{"compound": "PdSnS", "space_group": "Pca21", "method": "r²SCAN", "Pd phonon band center [cm⁻¹]": 155, "Sn phonon band center [cm⁻¹]": 135, "S phonon band center [cm⁻¹]": 261}
{"compound": "ZnGa2Te3S", "space_group": "P1", "method": "r²SCAN+rVV10", "Zn phonon band center [cm⁻¹]": 138, "Ga phonon band center [cm⁻¹]": 167, "Te phonon band center [cm⁻¹]": 112, "S phonon band center [cm⁻¹]": 245}
{"compound": "Sr2TiRuO6", "space_group": "I4/m", "method": "r²SCAN", "Sr phonon band center [cm⁻¹]": 123, "Ti phonon band center [cm⁻¹]": 286, "Ru phonon band center [cm⁻¹]": 268, "O phonon band center [cm⁻¹]": 396}